## AcAuSi (space group P6<sub>3</sub>/mmc)
DFT-r2SCAN results
unit cell volume (6 atoms): 151.4 Å³
volume per atom: 25.24 Å³

## Y<sub>4</sub>N (space group C2/c)
DFT-PBEsol results
unit cell volume (20 atoms): 535.5 Å³

## high-temperature Ba<sub>3</sub>Y(BO<sub>3</sub>)<sub>3</sub>
DFT-r2SCAN results
unit cell volume (hexagonal axes): 1381 Å³
number of formula units Z: 6

## ErRh4B4 (space group Ccce)
DFT-r2SCAN results
unit cell volume: 1242 Å³
number of atoms in the cell: 108

## GaAl<sub>4</sub>P<sub>5</sub> (space group Imm2)
MACE-MPA-0 (machine-learned potential) results
unit cell volume: 414.8 Å³
number of formula units Z: 2
volume per atom: 20.74 Å³

## HfSnS<sub>4</sub> (space group Imma)
DFT-PBE results
unit cell volume: 577.5 Å³
number of atoms in the cell: 24

## Sr<sub>5</sub>SnS<sub>6</sub> (space group C2/m)
DFT-r2SCAN results
unit cell volume: 654.8 Å³
number of atoms in the cell: 24

## Ba<sub>3</sub>Mg<sub>4</sub>Ga<sub>4</sub> (space group I4/mmm)
DFT-r2SCAN results
unit cell volume (Z = 2): 624.1 Å³

## La2Sb (space group I4/mmm)
DFT-PBEsol results
unit cell volume: 376.5 Å³
number of atoms in the cell: 12
volume per atom: 31.38 Å³

## Sr<sub>3</sub>SnOSe<sub>4</sub> (space group Pmc2<sub>1</sub>)
DFT-r2SCAN results
unit cell volume: 980.6 Å³
number of atoms in the cell: 36
volume per atom: 27.24 Å³

## half-Heusler YNiSb
PET-OMat-S (machine-learned potential) results
unit cell volume (Z = 4): 256.6 Å³

## In<sub>4</sub>AsPSb<sub>2</sub> (space group I-4)
CAM-B3LYP results
unit cell volume: 488.6 Å³
number of formula units Z: 2
volume per atom: 30.54 Å³